Computed values

[r2SCAN+rVV10] Sr₂TiO₄(001) with a Si(100) overlayer: ideal work of separation = 2.20 J m-2, closest atomic contact across the interface = 1.74 Å, interfacial dipole energy = 4.11 eV
[r2SCAN+rVV10] orthorhombic perovskite BaTiO₃(100) with a KTaO₃(100) overlayer: ideal work of separation = 1.18 J m-2, closest atomic contact across the interface = 2.00 Å, interfacial dipole energy = -2.61 eV